Within DFT-r2SCAN, YNi₄Cu [P6̄m2] is found to have an interband ε2 (3 eV) of 11 and an interband ε2 (5 eV) of 5.8. MgZnGa [Amm2] was studied in DFT-r2SCAN, where its colour CIELAB (L*) equals 86, its colour CIELAB (a*) equals -1, its colour CIELAB (b*) equals -5 and its colour CIELAB (C*) equals 5. Within r2SCAN+SOC, IrSi₃P₃ [P2₁] is found to have a undoped conductivity over relaxation time (best conducting, 900 K) of 0.0012 ×10¹⁸ per Ω m s, a undoped conductivity over relaxation time (second, 900 K) of 0.00052 ×10¹⁸ per Ω m s and a undoped conductivity over relaxation time (third, 900 K) of 0.00024 ×10¹⁸ per Ω m s. V₅CoGe₂ [P4̄m2] was studied in DFT-r2SCAN, where its density of states within about 0.2 eV of the Fermi level equals 0.754 states/eV per atom. HgCrTeO₆ [C2/c] was studied in DFT-r2SCAN, where its field gradient Vzz (Cr) equals -5.97 ×10²¹ V/m², its field gradient's asymmetry (Cr) equals 0.68, its quadrupole coupling size (Cr) equals 21.7 MHz, its highest NQR line (Cr) equals 11.6 MHz, its field gradient Vzz (Te) equals 6.62 ×10²¹ V/m² and its field gradient's asymmetry (Te) equals 0.52. Within r2SCAN+rVV10, Ag(NH₃)₂F·2NH₃ [Pnna] is found to have an energy above hull of 37 meV/atom, a cohesive energy of 3.35 eV/atom and a density of 2.17 g/cm³. Within r2SCAN+rVV10, KTl₃Br₆ [P2₁/c] is found to have a field gradient Vzz (K) of 1.11 ×10²¹ V/m², a field gradient's asymmetry (K) of 0.28, a quadrupole coupling size (K) of 1.62 MHz and a highest NQR line (K) of 0.822 MHz. Within DFT-r2SCAN, CuNpF₆ [I4/m] is found to have a mean electron effective mass of 4.60 m_e. Within r2SCAN+rVV10, Cm₂SBr₄ [C2/c] is found to have an energy above hull of 7 meV/atom, a cohesive energy of 4.58 eV/atom, a density of 7.39 g/cm³, a net moment of 0.00 μB per formula unit and a formation energy with spin-orbit coupling of -2.080 eV/atom. RbMgBrCl₂ [P4/mmm] was studied in DFT-HSE06, where its computed least direct gap equals 5.47 eV, its computed band gap with spin-orbit coupling equals 4.99 eV and its computed least direct gap with spin-orbit coupling equals 5.36 eV. MnRuAs6 [C2/m] was studied in DFT-r2SCAN, where its field gradient Vzz (Mn) equals 1.30 ×10²¹ V/m², its field gradient's asymmetry (Mn) equals 0.29, its quadrupole coupling size (Mn) equals 10.4 MHz, its highest NQR line (Mn) equals 3.06 MHz, its field gradient Vzz (Ru) equals 1.16 ×10²¹ V/m² and its field gradient's asymmetry (Ru) equals 0.41. Hg vacancy in Mg2HgZnS4 [I-42m] was studied in r2SCAN with HSE06 band edges, where its unpaired electrons (charge +3) equals 1, its unpaired electrons (charge +2) equals 0.00, its unpaired electrons (charge -1) equals 1 and its unpaired electrons (charge -2) equals 0.00.